DFT results

According to DFT-r2SCAN, Zr2TaAl (Pmmm) has a Zr 4d orbital occupancy per atom of 3.1, an E_F-referenced center of mass of the occupied Zr 4d partial DOS of -1.65 eV, a Ta 5d orbital occupancy per atom of 3.9, an E_F-referenced center of mass of the occupied Ta 5d partial DOS of -1.39 eV, an Al 3p orbital occupancy per atom of 2.3 and an E_F-referenced center of mass of the occupied Al 3p partial DOS of -2.31 eV.
At the DFT-r2SCAN level, YZr5 intermetallic (Amm2, no. 38) shows an Y 4d orbital occupancy per atom of 2.2, an E_F-referenced center of mass of the occupied Y 4d partial DOS of -1.32 eV, a Zr 4d orbital occupancy per atom of 3.1 and an E_F-referenced center of mass of the occupied Zr 4d partial DOS of -1.36 eV.
At the DFT-r2SCAN level, gamma-phase Ni2Zn11 shows a Ni 3d orbital occupancy per atom of 9.1, an E_F-referenced center of mass of the occupied Ni 3d partial DOS of -2.29 eV, a Zn 3d orbital occupancy per atom of 10 and an E_F-referenced center of mass of the occupied Zn 3d partial DOS of -8.15 eV.
According to DFT-r2SCAN, Hf2FeGe2 (hafnium iron germanide) (C2/m, no. 12) has a Ge 4p orbital occupancy per atom of 3.1 and an E_F-referenced center of mass of the occupied Ge 4p partial DOS of -3.85 eV.
At the DFT-r2SCAN level, Ba2Ru2Ga5 (P4/mmm) shows a Ga 4p orbital occupancy per atom of 2.1 and an E_F-referenced center of mass of the occupied Ga 4p partial DOS of -2.23 eV.
At the DFT-r2SCAN level, Ca2GaVO6 (calcium gallium vanadium oxide) (P21/c, no. 14) shows a Ga 4s orbital occupancy per atom of 0.5, a mean energy of the filled gallium 4s states measured from the valence band edge of -6.10 eV, a Ga 4p orbital occupancy per atom of 0.7, a mean energy of the filled gallium 4p states measured from the valence band edge of -3.86 eV, a V 3d orbital occupancy per atom of 2.9 and a mean energy of the filled vanadium 3d states measured from the valence band edge of -3.51 eV.
At the r2SCAN+rVV10 level, C32H20Co2N2O8 (C2/m, no. 12) shows a N 2p orbital occupancy per atom of 3.2, a mean energy of the filled nitrogen 2p states measured from the valence band edge of -5.51 eV, a H 1s orbital occupancy per atom of 0.7, a mean energy of the filled hydrogen 1s states measured from the valence band edge of -6.84 eV, a Co 3d orbital occupancy per atom of 7.4 and a mean energy of the filled cobalt 3d states measured from the valence band edge of -0.99 eV.
According to DFT-r2SCAN, Ca5Au10Cd2 intermetallic (Cmce, no. 64) has an Au 5d orbital occupancy per atom of 9.8, an E_F-referenced center of mass of the occupied Au 5d partial DOS of -4.59 eV, a Cd 4d orbital occupancy per atom of 10 and an E_F-referenced center of mass of the occupied Cd 4d partial DOS of -9.21 eV.
At the DFT-r2SCAN level, Cr4MnGa intermetallic (C2/m, no. 12) shows a Ga 4p orbital occupancy per atom of 2.7 and an E_F-referenced center of mass of the occupied Ga 4p partial DOS of -3.69 eV.
According to DFT-r2SCAN, Ba4YPt3O12 (C2/m) has an O 2p orbital occupancy per atom of 5.0 and an E_F-referenced center of mass of the occupied O 2p partial DOS of -2.97 eV.
At the DFT-r2SCAN level, Zn3SnS2F6 (P-3m1, no. 164) shows a Zn 3d orbital occupancy per atom of 10, a mean energy of the filled zinc 3d states measured from the valence band edge of -4.72 eV, a Sn 5s orbital occupancy per atom of 0.5, a mean energy of the filled tin 5s states measured from the valence band edge of -7.44 eV, a Sn 5p orbital occupancy per atom of 0.7 and a mean energy of the filled tin 5p states measured from the valence band edge of -4.88 eV.
According to DFT-r2SCAN, Ba2Zn2ClF7 (P21/m, no. 11) has a F 2p orbital occupancy per atom of 5.8 and a mean energy of the filled fluorine 2p states measured from the valence band edge of -2.40 eV.
At the r2SCAN+rVV10 level, CaInP (calcium indium phosphide) (P4/nmm, no. 129) shows an In 5s orbital occupancy per atom of 1.2, an E_F-referenced center of mass of the occupied In 5s partial DOS of -5.22 eV, an In 5p orbital occupancy per atom of 1.9, a P 3p orbital occupancy per atom of 4.5 and an E_F-referenced center of mass of the occupied P 3p partial DOS of -1.56 eV.
At the DFT-r2SCAN level, Pd5CuZn6 intermetallic (Cmmm, no. 65) shows a Pd 4d orbital occupancy per atom of 9.6, an E_F-referenced center of mass of the occupied Pd 4d partial DOS of -3.43 eV, a Cu 3d orbital occupancy per atom of 9.8, an E_F-referenced center of mass of the occupied Cu 3d partial DOS of -3.27 eV, a Zn 3d orbital occupancy per atom of 10 and an E_F-referenced center of mass of the occupied Zn 3d partial DOS of -7.60 eV.
According to DFT-r2SCAN, Sc4Mg2Zr intermetallic (Cmmm, no. 65) has a Sc 3d orbital occupancy per atom of 1.9, an E_F-referenced center of mass of the occupied Sc 3d partial DOS of -0.93 eV, a Zr 4d orbital occupancy per atom of 3.3 and an E_F-referenced center of mass of the occupied Zr 4d partial DOS of -1.11 eV.
At the DFT-r2SCAN level, Co3Pd2Ga8 intermetallic (Cmmm, no. 65) shows a Ga 4p orbital occupancy per atom of 2.1 and an E_F-referenced center of mass of the occupied Ga 4p partial DOS of -3.94 eV.
At the DFT-r2SCAN level, PbPdF4 (I4/mcm) shows a Pb 6s orbital occupancy per atom of 1.9, a mean energy of the filled lead 6s states measured from the valence band edge of -5.64 eV, a Pb 6p orbital occupancy per atom of 0.6, a mean energy of the filled lead 6p states measured from the valence band edge of -4.98 eV, a Pd 4d orbital occupancy per atom of 8.4 and a mean energy of the filled palladium 4d states measured from the valence band edge of -1.28 eV.
At the DFT-r2SCAN level, Sr3Ni6As4P2 (Immm, no. 71) shows a P 3p orbital occupancy per atom of 3.9 and an E_F-referenced center of mass of the occupied P 3p partial DOS of -4.81 eV.
According to DFT-r2SCAN, Zr3Ni2PdAl3 intermetallic (P-62m, no. 189) has a Zr 4d orbital occupancy per atom of 3.1, an E_F-referenced center of mass of the occupied Zr 4d partial DOS of -2.31 eV, a Ni 3d orbital occupancy per atom of 8.8, an E_F-referenced center of mass of the occupied Ni 3d partial DOS of -2.36 eV, a Pd 4d orbital occupancy per atom of 9.3 and an E_F-referenced center of mass of the occupied Pd 4d partial DOS of -4.43 eV.
According to DFT-r2SCAN, Sc12Fe6Bi intermetallic (Im-3, no. 204) has a Sc 3d orbital occupancy per atom of 1.9, an E_F-referenced center of mass of the occupied Sc 3d partial DOS of -1.46 eV, a Fe 3d orbital occupancy per atom of 6.9, an E_F-referenced center of mass of the occupied Fe 3d partial DOS of -2.26 eV, a Bi 6s orbital occupancy per atom of 1.7 and an E_F-referenced center of mass of the occupied Bi 6s partial DOS of -11.73 eV.
According to r2SCAN+U, AgPu4O12 (silver plutonium oxide) (P-1, no. 2) has an Ag 4d orbital occupancy per atom of 9.1, a mean energy of the filled silver 4d states measured from the valence band edge of -4.67 eV, a Pu 6d orbital occupancy per atom of 1.4, a mean energy of the filled plutonium 6d states measured from the valence band edge of -4.01 eV, a Pu 5f orbital occupancy per atom of 4.9 and a mean energy of the filled plutonium 5f states measured from the valence band edge of -1.82 eV.
At the DFT-r2SCAN level, τ-boride U2Co21B6 shows a B 2p orbital occupancy per atom of 2.9 and an E_F-referenced center of mass of the occupied B 2p partial DOS of -4.64 eV.
At the DFT-r2SCAN level, Ba2SrCaAu intermetallic (P4/mmm, no. 123) shows a Ba 5p orbital occupancy per atom of 6.0, an E_F-referenced center of mass of the occupied Ba 5p partial DOS of -14.54 eV, an Au 5d orbital occupancy per atom of 9.8 and an E_F-referenced center of mass of the occupied Au 5d partial DOS of -5.07 eV.
At the DFT-r2SCAN level, Ba3Ga3Si2 (barium gallium silicide) (Cmcm, no. 63) shows a Ba 5p orbital occupancy per atom of 6.0, an E_F-referenced center of mass of the occupied Ba 5p partial DOS of -13.91 eV, a Ga 4s orbital occupancy per atom of 1.3, an E_F-referenced center of mass of the occupied Ga 4s partial DOS of -6.51 eV, a Ga 4p orbital occupancy per atom of 2.6 and an E_F-referenced center of mass of the occupied Ga 4p partial DOS of -2.58 eV.
At the DFT-r2SCAN level, BaNb2F11 (barium niobium fluoride) (Ibam, no. 72) shows a Ba 5p orbital occupancy per atom of 5.9, an E_F-referenced center of mass of the occupied Ba 5p partial DOS of -13.07 eV, a Nb 4d orbital occupancy per atom of 2.3, an E_F-referenced center of mass of the occupied Nb 4d partial DOS of -7.40 eV, a F 2p orbital occupancy per atom of 5.5 and an E_F-referenced center of mass of the occupied F 2p partial DOS of -6.64 eV.
At the DFT-r2SCAN level, MoSi (Pnma) shows a Mo 4d orbital occupancy per atom of 5.6, an E_F-referenced center of mass of the occupied Mo 4d partial DOS of -2.82 eV, a Si 3p orbital occupancy per atom of 2.6 and an E_F-referenced center of mass of the occupied Si 3p partial DOS of -4.51 eV.
At the r2SCAN+rVV10 level, Cs3Sn2I9 (P-3m1) shows a Cs 5p orbital occupancy per atom of 6.0, an E_F-referenced center of mass of the occupied Cs 5p partial DOS of -8.43 eV, a Sn 5s orbital occupancy per atom of 1.6, an E_F-referenced center of mass of the occupied Sn 5s partial DOS of -7.03 eV, a Sn 5p orbital occupancy per atom of 2.0 and an I 5p orbital occupancy per atom of 5.4.
According to DFT-r2SCAN, TiTa5Mn4 intermetallic (P4/mmm, no. 123) has a Ti 3d orbital occupancy per atom of 2.9, an E_F-referenced center of mass of the occupied Ti 3d partial DOS of -1.28 eV, a Ta 5d orbital occupancy per atom of 4.0, an E_F-referenced center of mass of the occupied Ta 5d partial DOS of -2.56 eV, a Mn 3d orbital occupancy per atom of 6.0 and an E_F-referenced center of mass of the occupied Mn 3d partial DOS of -1.87 eV.
At the r2SCAN+rVV10 level, GdCl3·6H2O (P2/c, no. 13) shows a H 1s orbital occupancy per atom of 0.4, a mean energy of the filled hydrogen 1s states measured from the valence band edge of -6.21 eV, a Cl 3p orbital occupancy per atom of 5.6 and a mean energy of the filled chlorine 3p states measured from the valence band edge of -0.53 eV.
At the DFT-r2SCAN level, Sr2BiInO6 (strontium bismuth indium oxide) (P21/c, no. 14) shows an In 5p orbital occupancy per atom of 0.7, a mean energy of the filled indium 5p states measured from the valence band edge of -2.68 eV, an O 2p orbital occupancy per atom of 5.1 and a mean energy of the filled oxygen 2p states measured from the valence band edge of -1.36 eV.
At the DFT-r2SCAN level, BiInF4 (bismuth indium fluoride) (I41/amd, no. 141) shows a Bi 6s orbital occupancy per atom of 1.9, a mean energy of the filled bismuth 6s states measured from the valence band edge of -9.74 eV, a Bi 6p orbital occupancy per atom of 1.0, a mean energy of the filled bismuth 6p states measured from the valence band edge of -6.03 eV, an In 5s orbital occupancy per atom of 1.8 and a mean energy of the filled indium 5s states measured from the valence band edge of -1.48 eV.
According to DFT-r2SCAN, K2LiPaO4 (potassium lithium protactinium oxide) (P2/m, no. 10) has a K 3p orbital occupancy per atom of 5.9, a mean energy of the filled potassium 3p states measured from the valence band edge of -12.76 eV, a Pa 6d orbital occupancy per atom of 1.7, a mean energy of the filled protactinium 6d states measured from the valence band edge of -2.75 eV, a Pa 5f orbital occupancy per atom of 1.6 and a mean energy of the filled protactinium 5f states measured from the valence band edge of -1.44 eV.